monoclinic Rb₂Na₂ThO₄ (space group C2/m) was studied in r2SCAN (remark: without LO-TO splitting), where its ω_max(Γ) equals 525 cm-1.
La2Bi (space group I4/mmm) was studied in r²SCAN+rVV10 (remark: without LO-TO splitting), where its ω_max(Γ) equals 115 cm-1.